| formula | symmetry | functional | HSE06 conduction-band effective mass in the light-mass direction [m₀] | HSE06 electron effective mass along the heaviest direction [m₀] | smallest HSE06 direct gap between the first and second conduction bands near the band edge [eV] | assured electron DOS mass mde calculated with the HSE06 hybrid functional [m₀] | min[E_CB2(k) − E_CB1(k)] for k near the CBM (HSE06, up to 5 eV) [eV] |
|---|---|---|---|---|---|---|---|
| ZnBe5Te6 | P3m1, trigonal | HSE06 | 0.32 | 1.73 | 0.09 | 1.78 | 0.09 |